DFT results

Task: estimate the r2SCAN result for WRh₄Zn₃ (P4/mmm, #123).
Answer: elastic constant C11 348 GPa, elastic constant C12 122 GPa, elastic constant C13 198 GPa, elastic constant C33 266 GPa, elastic constant C44 107 GPa and elastic constant C66 65.4 GPa

Q: What does SOGGA give for Ti₃Zn₂Si (P4/mmm, #123) (cell parameters taken from Ti₃Zn₂Ga)?
A: The electronic DOS in a window of about ±0.2 eV centered on the Fermi energy is 0.975 states/eV per atom.

Q: What does r²SCAN+rVV10 shifted to the HSE06 gap give for ScPSe₂S₂ (P1̄, #2)?
A: The theoretical optical absorption onset relative to Eg is 0.30 eV, the photon energy hν at the 10 per micron onset of direct absorption is 3.20 eV, the α_direct at λ = 589 nm is 0.00 per μm and the maximum theoretical PV efficiency for a 0.5-micrometer-thick absorber (direct absorption only) is 10.6 %.

Task: estimate the BEEF-vdW result for YCuPdIn (F4̄3m, #216) (remark: without LO-TO splitting).
Answer: ω_max(Γ) 169 cm-1

Q: What does r2SCAN give for La₃CuAl₂O₉ (P3̄m1, #164)?
A: The ab-plane hole mass is 1.3 m₀ and the c-axis hole mass mh,c is 4.3 m₀.

Task: estimate the r²SCAN+rVV10 result for the hexagonal Sm (0001)/cubic CaS (100) interface (remark: this method failed a lab check: work of separation).
Answer: work of separation 1.00 J/m²

Task: estimate the r2SCAN result for CaYPd₅Ge₂ (P4/mmm, #123).
Answer: dNN(Pd–Ge) 2.44 Å, dNN(Ca–Pd) 2.93 Å, shortest Pd–Pd bond length 2.93 Å and dNN(Y–Pd) 3.23 Å

Q: What does r²SCAN+rVV10 give for AuGaTe₄ (C2/m, #12)?
A: The resistivity × MFP, worst axis is 67.2 ×10⁻¹⁶ Ω m².

Task: estimate the PBEsol result for a V_Mo[0] center in Nb₃W₃Mo₂ (R3̄m, #166) (32-atom supercell) (remark: doubtful: the average over energy may be far from the value at the Fermi level itself, and can even change the other way).
Answer: electronic DOS in a window of about ±0.4 eV centered on the Fermi energy 0.644 states/eV per atom

Q: What does r2SCAN give for Mo₂GaN (P6̄m2, #187)?
A: The average volume per atom is 12.6 Å³/atom.

Q: What does HSE06 give for AgTlInAlF₆ (F4̄3m, #216)?
A: The ΔHf is -2.43 eV atom⁻¹.

Task: estimate the PBEsol result for Ag₃BiSe₄ (Pmm2, #25).
Answer: average volume per atom 27.4 Å³/atom